a learned potential, harmonic, at constant volume, without any electrons' part, on a structure that the potential relaxed and DFT didn't predicts that Ti5Si3 (space group P63/mcm) has a harmonic vibrational heat capacity at T = 298 K using a machine-learning force field (MLFF) of 172.0 J/(mol K). As measured, it has a heat capacity of 187 J/(mol K) (298.15 K).